DFT results

potassium nickel oxide (K2Ni7O14) [R-3, rhombohedral] by r²SCAN+U+rVV10 → cell volume (hexagonal axes) 890.8 Å³, number of formula units Z 3, volume per atom 12.91 Å³
ordered CuSn0.5Ge0.5Te2 [I-42m, tetragonal] by r²SCAN → volume of the conventional unit cell (16 atoms) 492.6 Å³
Sc2OCl [P-3m1, trigonal] by r²SCAN+rVV10 → volume of the unit cell 131.1 Å³, number of atoms in the cell 8
Pd2InP [Pmn21] by PET-OMAD-S (machine-learned potential) → conventional cell volume 131.3 Å³, number of formula units Z 2, volume per atom 16.41 Å³
intermetallic HfZr3W2Re6 [P3m1, trigonal] by r²SCAN → unit cell volume 211.4 Å³, number of formula units Z 1
magnesium mercury telluride (MgHgTe2) [Aem2, orthorhombic] by r²SCAN → cell volume V 1107 Å³, number of formula units Z 8
lead bismuth selenide (Pb5Bi2Se8) [P-3m1, trigonal] by r²SCAN+rVV10 → unit cell volume 433.9 Å³, number of formula units Z 1, volume per atom 28.93 Å³
strontium molybdenum oxide (Sr2MoO4) [Fmmm, orthorhombic] by AM05 → conventional cell volume (Z = 4) 390.0 Å³
HgSnN2 [I-42d] by MS-B86bl → unit cell volume (16 atoms) 263.7 Å³, volume per atom 16.48 Å³
BaTl2 [Imma] by r²SCAN → unit cell volume (Z = 4) 412.0 Å³
Ti3Mo5 [Cmmm] by GGA-PBEsol → unit cell volume (Z = 2) 243.9 Å³
intermetallic MnCoPt [I4mm, tetragonal] by GGA-PBEsol → unit-cell volume 75.56 Å³, number of formula units Z 2, volume per atom 12.59 Å³
barium aluminum sulfide (BaAl2S4) [I422, tetragonal] by revTPSS → cell volume 356.6 Å³, number of formula units Z 2, volume per atom 25.47 Å³
rubidium bismuth fluoride (Rb2BiF5) [P4mm, tetragonal] by r²SCAN → volume of the conventional unit cell (Z = 1) 211.6 Å³, volume per atom 26.45 Å³
cesium sodium rhodium fluoride (Cs2NaRhF6) [Fm-3m, cubic] by GGA-PBEsol → cell volume V 657.6 Å³, number of atoms in the cell 40
Sc2SbTe [R-3m, rhombohedral] by r²SCAN → unit-cell volume (hexagonal axes) 306.5 Å³, number of formula units Z 3
ruthenium vanadium oxide (Ru2VO6) [P-421m, tetragonal] by r²SCAN+U → unit-cell volume (Z = 2) 185.6 Å³
intermetallic Ti3NbFe2 [P4/mmm, tetragonal] by DFT-LDA → unit-cell volume 81.55 Å³, number of atoms in the cell 6
WSeF2 [Pccn] by r²SCAN+U+rVV10 → unit-cell volume (Z = 8) 541.8 Å³
C [R-3m, rhombohedral] by r²SCAN+rVV10 → unit-cell volume (hexagonal axes, 12 atoms) 107.6 Å³
Ag2ZnSiTe4 [Pmn21] by r²SCAN → cell volume V (16 atoms) 477.9 Å³
ZrSn3 [Cmcm] by r²SCAN → volume of the conventional unit cell 388.3 Å³, number of formula units Z 4
intermetallic Mg14VGa [Amm2, orthorhombic] by GGA-PBEsol → volume of the conventional unit cell (32 atoms) 676.8 Å³, volume per atom 21.15 Å³
intermetallic CaCuNiGa2 [I-4m2, tetragonal] by AM05 → unit cell volume (10 atoms) 169.3 Å³